Computed values

Q: What does GGA-PBEsol give for D022 titanium trialuminide in I4/mmm?
A: The volume of the conventional unit cell is 124.6 Å³, the number of formula units Z is 2 and the volume per atom is 15.57 Å³.